First-principles data

1. SrC₂ (strontium carbide) in C2/m: HSE06 calculated E_g^dir 3.99 eV
2. tetragonal trithallium lead pentabromide: r²SCAN+rVV10 ΔE(VB1–VB2) 0.02 eV
3. non-crystalline Nb₂O₅, boron at an interstitial site (Bᵢ), ⟨…⟩ over sites: HSE06 (remark: this method failed its lab check; a learned potential made the glass; the carrier often lies away from the defect) E(2+/3+) - E_VBM 3.74 eV, E_CBM - E(2+/3+) 0.57 eV
4. HfMoNb in P4/nmm: RPA@r²SCAN heat of formation -0.03 eV per atom
5. K2HgPdBr6 in P21/c: r²SCAN+rVV10 energy above the convex hull 18 meV per atom, E_coh 2.66 eV per atom, crystallographic density D_x 4.64 g/cm³, ΔH_f (incl. SOC) -1.068 eV per atom
6. Mg2ZnSe2S in Cmc21: r2SCAN square root of the a-axis mean-square displacement of Se at 298 K 0.104 Å, b-axis RMS displacement of Se at 298 K 0.107 Å, root mean square atomic displacement (Se, ∥ c, 298 K) 0.113 Å, square root of the a-axis mean-square displacement of S at 298 K 0.106 Å, b-axis RMS displacement of S at 298 K 0.100 Å, root mean square atomic displacement (S, ∥ c, 298 K) 0.102 Å
7. CuO (cupric oxide) in P3₁21, double counting: following, bands: pbesol, kelvin: 600: PBEsol+DMFT at 600 K, paramagnetic maximum single-axis long-lived local moment of the paramagnetic phase from DMFT 0.85 μB, largest instantaneous local magnetic moment along one axis from DMFT 0.94 μB
8. K₃YTe₂O₉ in P6₃/mmc: r2SCAN energy above the convex hull 0.0 meV per atom, E_coh 4.42 eV per atom, crystallographic density D_x 4.51 g/cm³, ΔH_f (incl. SOC) -1.960 eV per atom